Simulation summary

compound  symmetry  method  result
alpha-hafnium molybdate  -  r2SCAN+U  unit cell volume 1066 Å³; number of formula units Z 6
Sc3Ir2Ag  P4/mmm  LAK  unit cell volume 111.2 Å³; number of atoms in the cell 6; volume per atom 18.53 Å³
Mg2ZnO3  I4/mmm  DFT (r2SCAN)  unit cell volume (12 atoms) 113.4 Å³
AgCd2AlTe4  I-42m  r2SCAN+D3(BJ)-ATM  unit cell volume (16 atoms) 519.6 Å³
In3PS3  Pmn21  r2SCAN+rVV10  unit cell volume 367.2 Å³; number of formula units Z 2
Al2GeO5  Pnma  rigid-ion Morse (force field)  unit cell volume 340.2 Å³; number of formula units Z 4
cubic monocalcium silicate perovskite  Pm-3m  MS-PBEl  unit cell volume (Z = 1) 46.79 Å³
Li4Ni5O10  P-1  r2SCAN+U  unit cell volume (19 atoms) 166.2 Å³; volume per atom 8.750 Å³